r2SCAN+rVV10 predicts that LiTe (space group Cmcm) has a lowest plasma energy ħω_p over all polarisations of 0.28 eV, a planar-surface α_s of 54 %, a localized surface plasmon resonance quality factor −ε_1/ε_2 at 633 nm of 3.30 and a R at 633 nm of 39 %.